Calculated properties

DFT (PBEsol) gives C1 K1 N1 (space group Pnma) a unit cell volume of 461.1 Å³, a number of formula units Z of 4 and a volume per atom of 38.42 Å³. DFT (PBE) predicts that Ge1 Pb1 Rh6 (space group P$\bar{6}$m2) has a unit cell volume of 123.0 Å³, a number of atoms in the cell of 8 and a volume per atom of 15.38 Å³.